[r2SCAN+rVV10 with HSE06 band edges] MoW₂Se₂S₄ (P6̄m2, No. 187), Re_{Mo}: (0/+) charge transition level above the VBM = 1.42 eV, (0/+) charge transition level below the CBM = 0.06 eV